DFT results

zircon-type LuPO4 in I41/amd
functional: r2SCAN, quasi-harmonic to first order
thermal pressure coefficient at 300 K by r2SCAN: 2.13 MPa/K